Simulation summary

DFT (r2SCAN) run on Sc3Ni8In (space group No. 160) finished: R at λ = 450 nm = 54 %, R at λ = 550 nm = 56 %, R at λ = 633 nm = 62 %, R at λ = 650 nm = 64 %